Computed values

RuCo2Ag (P3m1, no. 156), P = 3 GPa / PBEsol+DMFT / coefficient of the T-linear term in the electronic heat capacity 62.96 mJ/(mol K²)
W3MoCu2Co10 (P4/mmm, no. 123), P = 7.5 GPa / PBEsol+DMFT / coefficient of the T-linear term in the electronic heat capacity 52.18 mJ/(mol K²)
LaTiC (Pmmn, no. 59), cell parameters taken from LaScC / PBEsol+DMFT / coefficient of the T-linear term in the electronic heat capacity 10.227 mJ/(mol K²)
Ru4ZnGa5 (P4/mmm, no. 123) / PBEsol+DMFT / coefficient of the T-linear term in the electronic heat capacity 17.50 mJ/(mol K²)
CoNi (P4/nmm, no. 129) / PBEsol+DMFT / coefficient of the T-linear term in the electronic heat capacity 38.46 mJ/(mol K²)
HfZr2Fe2Co7 (C2, no. 5) / PBEsol+DMFT / coefficient of the T-linear term in the electronic heat capacity 113.78 mJ/(mol K²)
Ca3Mn2CoRu3As6 (F222, no. 22) / PBEsol+DMFT / coefficient of the T-linear term in the electronic heat capacity 83.91 mJ/(mol K²)
InTi4NiSe8 (F-43m, no. 216), cell parameters taken from InCr4NiSe8 / PBEsol+DMFT / coefficient of the T-linear term in the electronic heat capacity 50.92 mJ/(mol K²)
Co4AgPd (P4/mmm, no. 123) / PBEsol+DMFT / coefficient of the T-linear term in the electronic heat capacity 215.64 mJ/(mol K²)
Fe4GaAl5 (P4/mmm, no. 123), (110) slab, t_film = 4.1 Å / PBEsol+DMFT / coefficient of the T-linear term in the electronic heat capacity 157.5 mJ/(mol K²)
Fe12Al3Ga (Imm2) / PBEsol+DMFT / coefficient of the T-linear term in the electronic heat capacity 294.4 mJ/(mol K²)
V3Ga2, thin (100)-oriented layer, about 10 Å thick, with aluminum in place of the outermost gallium / PBEsol+DMFT / coefficient of the T-linear term in the electronic heat capacity 16.675 mJ/(mol K²)